First-principles data

formula	symmetry	method	result
Na2ZnSnS4	Pc	r2SCAN meta-GGA	Fröhlich α_e 1.15; large-polaron binding energy E_p (electrons) 42.3 meV; electron large-polaron effective mass 0.458 m₀; Fröhlich coupling constant for holes 2.25; large hole polaron binding energy 84.3 meV
F-43m BeS(110)/Pnma MoO3(100) heterostructure	-	r2SCAN+rVV10 with HSE06 band edges	valence band offset of BeS with respect to MoO3 2.35 eV; conduction band offset of BeS with respect to MoO3 3.22 eV